{"compound": "ordered In0.5Al0.5P0.25Sb0.5As0.25", "space_group": "C2", "method": "HSE06", "mean distance from the In site to its 4 nearest neighbours [Å]": 2.697}